Simulation summary

At the CHGNet 0.3.0 (machine-learned potential) level, tetragonal MoCs₂OBr₅ (space group I4mm) (remark: without LO-TO splitting) shows a highest optical phonon frequency at Γ of 802 cm-1.
According to r2SCAN+U, triclinic NbMnMg₂O₆ (space group P1) (600 K) has a median phonon mean free path for heat conduction of 17 nm, a median v_g (heat carriers) of 4.2 km/s and a κ-weighted median phonon relaxation time of 3.2 ps.
At the r2SCAN level, trigonal PtBaTeO₆ (space group P312) (600 K) shows a phonon frequency at which cumulative κ_lat reaches 50% of the total of 67 cm-1 and a phonon frequency at which cumulative κ_lat reaches 90% of the total of 201 cm-1.
At the r2SCAN with spin–orbit coupling level, holes in rhombohedral barium orthovanadate (space group R3̄m) shows a thermopower at room temperature for a doping level of 1e+18 cm⁻³ of 704 μV/K, a thermopower at room temperature for a doping level of 1e+19 cm⁻³ of 506 μV/K, a thermopower at room temperature for a doping level of 1e+20 cm⁻³ of 313 μV/K and a thermopower at room temperature for a doping level of 1e+21 cm⁻³ of 146 μV/K.
At the r2SCAN+rVV10 level, neutral Al_Ga (site 4 of 4) in orthorhombic AlGa₄InP₆ (space group Pmm2) (relative to the pure elements, supercell of 24 atoms) shows a formation energy of -0.4 eV.
According to r2SCAN, rhombohedral Al₂GaAg₂ (space group R3̄m) has a ratio of absorption cross-section to particle volume for a small sphere suspended in water at wavelengths of 400 to 700 nm of 5.2 μm²/μm³ and a ratio of absorption cross-section to particle volume for a small sphere suspended in water at wavelengths of 700 to 1350 nm of 1.8 μm²/μm³.
At the PBEsol+DMFT level, rhombohedral Fe₃Cr₅Mn₃Si₅ (space group R3m) (-1.5% biaxial strain parallel to (0001)) shows a max. long-lived d moment (PM state) of 2.320 Bohr magnetons and a largest instantaneous d-shell magnetic moment of 2.792 Bohr magnetons.
According to r2SCAN, SrWN3 (space group C2/m) (at 600 K) has a median phonon mean free path for heat conduction of 17 nm, a median v_g (heat carriers) of 2.5 km/s and a κ-weighted median phonon relaxation time of 5.8 ps.
According to r2SCAN+rVV10, MgTe (space group Fm-3m) (at 300 K) has a median phonon mean free path for heat conduction of 48 nm, a median v_g (heat carriers) of 2.5 km/s and a κ-weighted median phonon relaxation time of 22 ps.
According to Boltzmann equation in PET-MAD, on a structure that the potential relaxed and DFT didn't, MgCd2Sb2 (space group P42/nmc) (temperature: 300) has an orientationally averaged κ_ph at room temperature from the BTE with MLIP force constants of 0.62 W/(m·K), a κ_L along the highest-κ_L direction (BTE, MLIP, 300 K) of 0.67 W/(m·K), a lattice thermal conductivity along the least conductive direction at room temperature (BTE, machine-learned potential) of 0.53 W/(m·K), an anisotropy factor κ_lat(max)/κ_lat(min) at room temperature from the BTE with MLIP force constants of 1.25, an average lattice thermal conductivity without isotope scattering at room temperature from the Boltzmann transport equation with a machine-learned interatomic potential of 0.63 W/(m·K) and a mean ratio of phonon linewidth to phonon frequency at room temperature from the Boltzmann equation with MLIP force constants of 6.19 %.
At the HSE06 level, YCuSnTeSe2 (space group Cmcm) shows a calculated E_g^dir of 1.49 eV, a calculated band-gap energy (incl. SOC) of 0.81 eV and a calculated minimum vertical band gap in the presence of SOC of 1.41 eV.
According to r2SCAN+rVV10, trigonal Sn₂As₂Se₅ (space group P3̄m1) has an energy per unit area required to peel a layer from the bulk of 20.5 meV/Å^2, an E_exf per atom of 31 meV per atom and an ionization potential of the 2D sheet of 5.04 eV.
At the PBEsol level, tetragonal KCsSe (space group P4₂/mmc) shows a hole effective mass m_h* harmonically averaged over directions of 1.754 m_e, a G_Hill of 5.14 GPa, a Hill-averaged Young's modulus of 13.85 GPa, a second-order elastic constant C11 of 22.98 GPa and a second-order elastic constant C12 of 13.13 GPa.
At the HSE06 level, the TiN(111) ∥ GaN(101̄0) interface (remark: an idealized interface; the same calculation in r2SCAN failed its lab check on Si and Ge) shows an n-type SBH of 0.93 eV and a SBH for holes of 2.27 eV.
According to r2SCAN, RbHB2P2O9 (space group P21/c) has an O rms displacement from equilibrium along a, ⟨u_a²⟩^(1/2), at 298 K of 0.103 angstrom, an RMS atomic displacement (O, b axis, 298 K) of 0.104 angstrom and a 298 K rms displacement ⟨u_c²⟩^(1/2) of oxygen atoms of 0.114 angstrom.
According to r2SCAN, BaMn4F11 (space group P21) has an atomic volume of 14 Å³ per atom.